We ran r2SCAN+rVV10 on Ba2CdZnS4 (space group Cm) and found that its total magnetic moment is 0.00 μB/formula unit.
When KCuSn3 (space group I4mm) is calculated with DFT-PBE, the total magnetic moment is 0.00 μB per formula unit.
We ran DFT-PBE on NdAuGe (space group P63mc) (remark: 4f moments left out) and found that its net magnetic moment is 0.00 μB per formula unit.
We ran DFT-PBEsol on Co2AlSi (space group Immm) (remark: another spin order may be lower) and found that its total spin moment is 1.10 μB/formula unit.
When ThUSb2 (space group P4/mmm) is calculated with DFT (r2SCAN), the total spin moment is 0.00 μB/formula unit.
When ScNbN2 (space group P63/mmc) is calculated with DFT (r2SCAN), the magnetic moment is 0.00 μB per formula unit.
We ran DFT (r2SCAN) on Mn4Co11Ga5 (space group R-3m) and found that its magnetic moment per formula unit is 0.00 μB.
We ran DFT (r2SCAN) on MgFe2O4 (space group Fd-3m) and found that its magnetic moment is 0.00 μB/formula unit.